At the HSE06+D3 level, triclinic GeSbH4Cl3 in P1 shows a magnetic moment of 0.00 μB/atom.